Formula, Symmetry, System, Method, Remark, Result
La3CoO6, Cmc2_1, -, r²SCAN+U and HSE06, -, maximum polar-mode LO frequency ωLO 667 1/cm
CuMg8Zn6AlSe16, I-42m, -, DFT (r2SCAN), -, modulus of elasticity in shear 22 GPa; Young's modulus (Y) 58 GPa
C12H36Cl2P4W, I-42m, -, hybrid DFT (HSE06), -, "computed smallest direct band-gap energy Eg,dir 2.43 eV"
CaNiO3, Cmcm, -, DD-RSH-CAM, -, computed E_gap 2.14 eV
Ga4AlP4Sb, Imm2, biaxially strained by -3% in the (001) plane, MACE-MPA-0 (machine-learned potential), -, minimum optical phonon frequency ω_min at the Γ point (imaginary modes negative) 62.75 1/cm
La2Ir4AgGe3, P-4m2, -, DFT (r2SCAN), -, mean imaginary part of the interband dielectric function from 800 to 2500 nm 30
Au9CuIn2, P4/mmm, "Co atom occupying an Au lattice site (site 4 of 4), 1/18 substitution", SOGGA11, doubtful, net magnetic moment of the simulation cell (spin only) 1.419 Bohr magnetons
AgSbGa2S5, -, "two-dimensional (2D) nanosheet, under an in-plane biaxial strain of -1%", PET-OMat-S (machine-learned potential), -, E(ε) − E(0) 1.106 meV/atom; average in-plane stress (tensile positive) -1.189 N/m